First-principles data

Formula & Space group & Theory & Conduction-band Fröhlich electron–phonon coupling constant & Stabilisation energy of the electron polaron [meV] & Effective mass of the electron polaron [m₀] & Hole Fröhlich parameter α_h & Polaron binding energy E_p (holes) [meV] & m_pol (holes) [m₀] \\
\hline
MgCdS2 & R3m & DFT-r2SCAN & 0.741 & 32 & 0.25 & 1.57 & 68 & 1.3 \\